crystal; symmetry; system; theory; remark; defect formation energy E^f for a mid-gap Fermi level [eV]
sodium metaphosphate; P-1; missing Na atom (VNa), 2i site at (0.06, 0.25, 0.28), under the growth conditions most favorable for the defect; r2SCAN with HSE06 band edges; further charges may be stable; -0.36